Computed values

SnMoN in Pnma, orthorhombic
functional: r2SCAN+rVV10
net magnetization: 0.00 μ_B/atom

Sc4GeS3 (001) in I4/mmm, tetragonal, Sc2GeS termination above Sc2S2 and, on the other side, Sc2S2 termination above Sc2GeS
functional: r²SCAN
averaged surface energy E_surf: 0.73 J/m^2
mean direction-averaged surface stress (tensile positive): 1.8 N/m

Ca3Al3Sn2NbO14 in P321, trigonal
functional: MACE-MPA-0 (machine-learned potential)
remark: without LO-TO splitting
highest phonon wavenumber at q = 0 (without LO–TO splitting): 758 1/cm

Ta3S2 in Aem2
functional: r2SCAN+rVV10
density: 11.13 g/cm^3
signed distance to the hull of all other phases (positive above): -38 meV/atom
cohesive energy of the solid: 7.13 eV per atom
density of states at the Fermi energy: 0.07 per eV per atom

Ca2CdSeO6 in R-3, rhombohedral
functional: r2SCAN+D3(BJ)-ATM
minimum optical phonon frequency ω_min at the Γ point (imaginary modes negative): 126.5 1/cm
⟨ε∞⟩: 4.081
static refractive index n(0) averaged over directions: 2.020
optical anisotropy Δn (ne − no): -0.028

ordered K0.8Na0.2H in R-3m, rhombohedral
functional: r²SCAN
heat of formation: -0.27 eV per atom

CaAg2CuF6 in P2_1/c, monoclinic
functional: r²SCAN
B/G: 3.67
longitudinal acoustic velocity: 4.33 km/s
transverse wave speed cT: 1.94 km/s
average sound velocity: 2.18 km/s
Debye characteristic temperature: 271 K
κ_min: 0.79 W/(m·K)

RbRa2IO6 in R-3
functional: r²SCAN
E_hull: 0.0 meV/atom
cohesive energy of the solid: 4.04 eV per atom
density: 7.10 g/cm^3
energy of formation including the spin-orbit interaction: -1.831 eV per atom